DFT results

Measurements on BaF2 (Pnma) find a density of 5.409 g/cm³ (orthorhombic) and a bulk modulus of 79 GPa (PbCl2 type). Measurements on BaF2 (Fm-3m) find a shear modulus of 25.5 GPa. Measurements on BaF2 (cubic, Fm-3m) find a Young's modulus of 65 GPa (polycrystal, 293 K). Measurements on BaF2 (phase not stated) find a Poisson's ratio of 0.31 (195 K, Hill average of single-crystal elastic constants). r²SCAN gives orthorhombic BaF2 [Pnma] a shear modulus of 20.8 GPa, a Young's modulus of 56.1 GPa, a Poisson ratio of 0.35, a density of 5.43 g/cm³, a hydrostatic bulk modulus of 60.0 GPa and a universal anisotropy index of 0.91. r²SCAN gives Al1 La2 Y1 [P4/mmm] a shear modulus of 30.9 GPa, a Young's modulus of 74.3 GPa, a Poisson ratio of 0.20, a density of 5.49 g/cm³, a hydrostatic bulk modulus of 41.6 GPa and a universal anisotropy index of 0.26. r²SCAN predicts that Fe1 Ge2 Sr1 [P2_1/m] has a shear modulus of 28.9 GPa, a Young's modulus of 75.1 GPa, a Poisson ratio of 0.30, a density of 5.71 g/cm³, a hydrostatic bulk modulus of 61.6 GPa and a universal anisotropy index of 1.3. r²SCAN gives Be1 Co2 Ti1 [R-3m] a shear modulus of 62 GPa and a Young's modulus of 165 GPa. r2SCAN+rVV10 predicts that C4H18N2O9P2Zn [P-1] has a shear modulus of 10.5 GPa, a Young's modulus of 28.0 GPa, a Poisson ratio of 0.34, a density of 1.98 g/cm³, a hydrostatic bulk modulus of 27.9 GPa and a universal anisotropy index of 1.6. r2SCAN+rVV10 predicts that Bi1 Te6 Tl9 [I4/m] has a shear modulus of 16 GPa and a Young's modulus of 41 GPa. r²SCAN predicts that Ga1 O5 Sr1 Ta1 [C2/c] has a shear modulus of 51.2 GPa, a Young's modulus of 134 GPa, a Poisson ratio of 0.31, a density of 6.36 g/cm³, a hydrostatic bulk modulus of 111 GPa and a universal anisotropy index of 3.9. r²SCAN gives Au1 Cu2 Pd2 [C2/m] a shear modulus of 41.2 GPa, a Young's modulus of 114 GPa, a Poisson ratio of 0.39, a density of 12.6 g/cm³, a hydrostatic bulk modulus of 168 GPa and a universal anisotropy index of 3.2. r2SCAN+rVV10 predicts that C6H14CuN2O6 [P21] has a shear modulus of 10.8 GPa, a Young's modulus of 27.7 GPa, a Poisson ratio of 0.28, a density of 1.93 g/cm³, a hydrostatic bulk modulus of 20.0 GPa and a universal anisotropy index of 1.0. r²SCAN gives Ag2 As2 O7 [C2/m] a shear modulus of 29.4 GPa, a Young's modulus of 78.2 GPa, a Poisson ratio of 0.33, a density of 5.16 g/cm³, a hydrostatic bulk modulus of 63.7 GPa and a universal anisotropy index of 2.6. r²SCAN gives Ru3 Sc2 Sn1 [Cmmm] a shear modulus of 78.7 GPa, a Young's modulus of 205 GPa, a Poisson ratio of 0.30, a density of 8.71 g/cm³, a hydrostatic bulk modulus of 170 GPa and a universal anisotropy index of 0.10. r2SCAN+U gives Ca1 O4 V2 [P2_1/c] a shear modulus of 101 GPa and a Young's modulus of 257 GPa. r2SCAN+rVV10 predicts that In4 S1 Te2 [P2/m] has a shear modulus of 16 GPa and a Young's modulus of 41 GPa. r2SCAN+rVV10 predicts that Ba1 Pb1 Sn1 [P2_1/m] has a shear modulus of 20 GPa and a Young's modulus of 51 GPa. r²SCAN predicts that Fe7 Mn1 [I4/mmm] has a shear modulus of 71.2 GPa, a Young's modulus of 186 GPa, a Poisson ratio of 0.30, a density of 7.59 g/cm³, a hydrostatic bulk modulus of 158 GPa and a universal anisotropy index of 1.6. r²SCAN gives kalininite (zinc thiochromite) a shear modulus of 47 GPa and a Young's modulus of 121 GPa. r²SCAN predicts that Al1 Ga1 Mg4 Ni2 [P-6m2] has a shear modulus of 46.8 GPa, a Young's modulus of 117 GPa, a Poisson ratio of 0.24, a density of 3.90 g/cm³, a hydrostatic bulk modulus of 73.4 GPa and a universal anisotropy index of 0.31. Experimentally, TaNbMo (bcc, Im-3m) has a bulk modulus of 174 GPa (polycrystal, as laser-clad deposit, some gas porosity). r²SCAN predicts that TaNbMo [I4mm] has a shear modulus of 55.1 GPa, a Young's modulus of 152 GPa, a Poisson ratio of 0.38, a density of 12 g/cm³, a hydrostatic bulk modulus of 213 GPa and a universal anisotropy index of 1.4. Measurements on Ag1 Cs1 O1 (KAgO type, I-4) find a density of 5.26 g/cm³ (X-ray density). r2SCAN+rVV10 gives Ag1 Cs1 O1 [I4/mmm] a shear modulus of 9.8 GPa, a Young's modulus of 26.2 GPa, a Poisson ratio of 0.34, a density of 5.42 g/cm³, a hydrostatic bulk modulus of 26.5 GPa and a universal anisotropy index of 1.3. r²SCAN gives Ag3 La4 Zn1 [Pmm2] a shear modulus of 8.8 GPa, a Young's modulus of 24.8 GPa, a Poisson ratio of 0.41, a density of 6.91 g/cm³, a hydrostatic bulk modulus of 47.5 GPa and a universal anisotropy index of 5.9. r²SCAN predicts that C4 Cr4 U1 [I4/m] has a shear modulus of 118 GPa, a Young's modulus of 293 GPa, a Poisson ratio of 0.24, a density of 8.39 g/cm³, a hydrostatic bulk modulus of 188 GPa and a universal anisotropy index of 0.12. r²SCAN gives CaY2Sb3 [Immm] a shear modulus of 23 GPa and a Young's modulus of 60 GPa. r2SCAN+rVV10 gives H2 In1 O4 Tl1 [Pm] a shear modulus of 50 GPa and a Young's modulus of 133 GPa. r²SCAN predicts that Sc2S3 (scandium sesquisulfide) [C2/m] has a shear modulus of 28 GPa and a Young's modulus of 69 GPa.